Simulation summary

Sn2GePb5 (P3m1, no. 156) / HISS / lowest q = 0 optical phonon frequency ν_opt (minus sign if imaginary): 18.00 cm^-1
Ni8Au (I4/mmm, no. 139) / r2SCAN + spin-orbit coupling / m_orb(Au) for M ∥ c: 0.031 Bohr magnetons / orbital magnetic moment of gold with spins along the a axis: 0.031 Bohr magnetons
CsInBiH (P3m1, no. 156), (0001) plane strained biaxially by +1% / HSE06 / volume per atom: 34.2 A^3/atom
Sc6SbS5 (C2/m, no. 12) / r2SCAN / formation energy per atom: -1.89 eV/atom
fluorite-type platinum dialuminide, -2.4% strain applied along the [111] axis / PBEsol / lowest q = 0 optical phonon frequency ν_opt (minus sign if imaginary): 239.1 cm^-1
BaLaAuTe3 (Pnma, no. 62) / r2SCAN+rVV10 / ⟨q_Bader⟩(Ba): 1.42 e / ⟨q_Bader⟩(La): 1.73 e / ⟨q_Bader⟩(Au): -0.42 e / ⟨q_Bader⟩(Te): -0.91 e
CsPN2 (C2/c, no. 15) / HSE06 / theoretical energy gap: 4.60 eV
Tl11Nb3O12(TeO3) (R3, no. 146) / r2SCAN with independent particles and HSE06's gap, where absorption reaches 1 per μm (remark: by direct transitions alone, 0.20 eV above the indirect gap) / photon energy at α = 1 × 10⁴ cm⁻¹: 3.48 eV
Ba8IrPd3 (C222, no. 21), 193Ir Mössbauer spectrum / r2SCAN / Ir Mössbauer isomer shift with respect to iridium metal: 3.14 mm/s
Y2MgCo5B2 (P4/mbm, no. 127) / r2SCAN / net magnetization: 0.023 T / spin polarization at the Fermi level: -15 %
NiCo2F6 (P42/mnm, no. 136), 600 K / r2SCAN+U / lattice thermal conductivity κL of an individual 100 nm crystallite along the a axis: 3.6 W m-1 K-1 / single-grain lattice thermal conductivity κl (b axis, 100 nm grain): 3.6 W m-1 K-1 / lattice thermal conductivity along the c axis within a single 100 nm grain: 5.8 W m-1 K-1
LaYSc2Se4 (P2/m, no. 10) / r2SCAN / formation energy per atom: -1.94 eV/atom
Sc4Ga3Ge (Pmm2, no. 25) / r2SCAN / formation energy per atom: -0.75 eV/atom
(311)-oriented ZrAuIn surface (F-43m, no. 216), terminated by half a plane of Au over Zr, from the bulk band edges / HSE06 / CBM depth below vacuum: 3.20 eV
SnSiS3 (P21/c) / r2SCAN+rVV10 / elastic constant C46: -2.1 GPa
ScNiIrSi2 (I-4m2, no. 119) / r2SCAN / incompressibility: 170 GPa